Computed values

formula	space group	functional	remark	result
rhombohedral In5N2PAs2	R3m, rhombohedral	HSE03	-	unit cell volume (hexagonal axes, 30 atoms) 670.0 Å³; volume per atom 22.33 Å³
tetragonal Pd2Zr2Hf	P4/nmm, tetragonal	DFT (r2SCAN)	-	unit cell volume 192.1 Å³; number of atoms in the cell 10
tetragonal FeNiF6	P4/mmm, tetragonal	r2SCAN+U	-	unit cell volume (8 atoms) 109.0 Å³
LiEuPSe4	Ama2	r2SCANh	-	unit cell volume 733.0 Å³; number of formula units Z 4; volume per atom 26.18 Å³
orthorhombic NaYSSe	Cmmm, orthorhombic	hybrid DFT (HSE06)	-	unit cell volume 382.9 Å³; number of atoms in the cell 16; volume per atom 23.93 Å³
BaAu5Si2	Immm	DFT (r2SCAN)	-	unit cell volume 327.8 Å³; number of atoms in the cell 16; volume per atom 20.49 Å³
orthorhombic AlSc3YN5	Imm2, orthorhombic	DFT (r2SCAN)	-	unit cell volume (20 atoms) 231.8 Å³
monoclinic RhAl2O5	P21/c, monoclinic	DFT (r2SCAN)	-	unit cell volume (Z = 8) 586.2 Å³
orthorhombic Co6TiZr2Ge3	Immm, orthorhombic	DFT (r2SCAN)	-	unit cell volume (24 atoms) 318.1 Å³
hexagonal ZnIrLa	P-6m2, hexagonal	rev-vdW-DF2	-	unit cell volume 66.40 Å³; number of formula units Z 1
rhombohedral Al3PtTa2	R-3m, rhombohedral	EAM (force field)	doubtful: it relaxed to a cell whose proportions differ from the given one's by over 8%	unit cell volume (hexagonal axes, Z = 3) 303.7 Å³; volume per atom 16.87 Å³
cubic AlIrHfMg	F-43m, cubic	rSCAN	-	unit cell volume 260.6 Å³; number of atoms in the cell 16
orthorhombic ordered Hf0.5Ti0.5Si	Pmm2, orthorhombic	PET-OMat-S (machine-learned potential)	-	unit cell volume (16 atoms) 266.7 Å³
trigonal BiBaPO6	P312, trigonal	hybrid DFT (HSE06)	-	unit cell volume (Z = 1) 130.2 Å³
orthorhombic ZrSI	Pmmn, orthorhombic	r2SCAN+rVV10	-	unit cell volume 166.6 Å³; number of formula units Z 2
SrBiFeNbO6	R3	DFT-PBEsol	-	unit cell volume (hexagonal axes, 30 atoms) 382.8 Å³; volume per atom 12.76 Å³